At the r²SCAN+rVV10 level, YHO (space group Pnma) shows a magnetization M of 0.00 Bohr magnetons per atom. According to PBE, La3B2N4 (space group Immm) has a magnetization M of 0.00 Bohr magnetons per atom.